HSE06 run on YPdAu4 (R3m, rhombohedral) finished: cell volume V (hexagonal axes) = 342.3 Å³, number of formula units Z = 3
GFN1-xTB (tight binding) run on HfTi3O8 (P2/m, monoclinic) finished: volume of the unit cell = 117.2 Å³, number of atoms in the cell = 12, volume per atom = 9.771 Å³